DFT results

Calculations on Zr₂AuP (R3̄m) with DFT-r2SCAN yield an E_form of -1.0 eV atom⁻¹.

With DFT-HSE06, we obtain for Co₂PdPtGe₂ (P4mm) a theoretical bandgap of 0.0 eV.

Calculations on V4GaC2As (P-6m2) with SOGGA yield an electronic density of states near the Fermi level (within about 0.2 eV) of 0.544 states/eV per atom.

Calculations on HoNiAl (P6̄2m) with DFT-r2SCAN yield a ħΩ_p of 4.1 eV, a root-mean-square Fermi velocity of 0.38 ×10⁶ m/s, a spin-summed Fermi-level DOS of 0.79 per eV per atom, an electron-phonon coupling strength of 0.57, a λtr of 0.61 and a phonon energy ħω where cumulative λtr(ω) reaches λtr/2 of 12 meV.

Calculations on NaBe₂F₅ (C2) with DFT-r2SCAN yield a distance between the nearest beryllium and fluorine atoms of 1.48 Å and a distance between the nearest sodium and fluorine atoms of 2.32 Å.

Calculations on Si₂Te (Cmcm) (at 2 GPa) with vdW-DF-C09 yield a lowest optical phonon frequency at Γ (imaginary shown as negative) of 13.89 cm-1.

Calculations on Li_Hg in ordered Mg₀.₂₅Hg₀.₇₅Se (P4̄3m) with r²SCAN+rVV10 with HSE06 band edges yield an acceptor ionization energy (1-/0) of 0.03 eV and a (1-/0) charge transition level below the CBM of 0.74 eV.

Calculations on interstitial Bi in La4Bi2O9 (P1) with DFT-HSE06 (remark: further charges may be stable) yield a (1+/3+) charge transition level above the VBM of 1.36 eV, a (1+/3+) charge transition level below the CBM of 2.24 eV, a (1-/1+) charge transition level above the VBM of 2.35 eV and a (1-/1+) charge transition level below the CBM of 1.25 eV.

Calculations on YSc2AlN4 (Pmmm) with DFT-r2SCAN yield a lowest optical phonon frequency at Γ (imaginary shown as negative) of -195.6 cm-1.

Calculations on ordered In₀.₃₇₅Ga₀.₆₂₅P (Amm2) with DFT-r2SCAN yield a lattice parameter along the a axis of 3.966 Å, a unit cell dimension b of 15.87 Å and a c-axis lattice parameter of 11.29 Å.

With r²SCAN+U, we obtain for Ca₂ZnFeSi₄O₁₂ (C2) a modulus of rigidity of 48 GPa and an elastic modulus of 128 GPa.

With DFT-PBEsol, we obtain for SrCo2P2 (I4/mmm) a D_calc of 5.59 g/cc, a decomposition energy (negative if stable) of -67 meV per atom and a DOS at the Fermi level of 0.68 per eV per atom.